Computed values

At the sX-LDA level, GaAlN2 (P4/nmm) (+1.6% biaxial strain in the (001) plane) shows a calculated minimum vertical band gap of 2.874 eV.
According to RS-DDH, pyrochlore indium disilicate (P = 5 GPa) has a calculated minimum vertical band gap of 5.130 eV.